Within r2SCAN+rVV10, Ge28Se12Te60 glass (remark: a learned potential made the glass) is found to have a mean Born effective charge of germanium of 2.15 e, a mean Born effective charge of selenium of -1.94 e and a mean Born effective charge of tellurium of -0.59 e.
Within r2SCAN, Ti2Y2KO5S2 [P4/mmm] is found to have a spin polarization of the current of 100 %.
BiIn3Pd4Sr2 [P-4m2] was studied in r2SCAN, where its crystal density equals 7.97 g/cm³.
BaSiO3 [P212121] was studied in r2SCAN, where its compression modulus equals 61 GPa.